Simulation summary

With r2SCAN+D3(BJ), we obtain for the (11-20) facet of CsRbAuCl [No. 160] (9.6 Å thick) a surface energy γ of 0.27 J m-2.
Calculations on MgGaON [No. 29] with r²SCAN yield a mean atomic volume of 11.7 Å^3/atom.